Calculated properties

r2SCAN gives Pt3Si4 [C2/m, no. 12] a mean net atomic charge of Pt from Bader analysis of -1.53 e and a mean net atomic charge of Si from Bader analysis of 1.15 e.
r2SCAN+rVV10 predicts that C8H9NO2S [P-1, no. 2] has a magnitude of CQ(S) of 38.8 MHz and a highest S NQR frequency of 21.3 MHz.